Formula & Symmetry & System & Theory & E_surf [J/m2] \\
\hline
orthorhombic LaNiSnSi & Cmcm & (0 0 1) surface, 6.5 Å film & MACE-MPA-0 (machine-learned potential) & 0.86 \\
AlB2-type HoB2 & - & (0001) surface, top layer half a layer of Ho, then 2 B & r2SCAN & 2.90 \\
cubic Ta3Co2OsN & Fd-3m & (2 1 1) surface, no spin & r2SCAN & 3.02 \\
orthorhombic K2Ag2GeSe4 & Fddd & (0 1 0) surface, 6.8 Å film & r2SCAN & 0.25 \\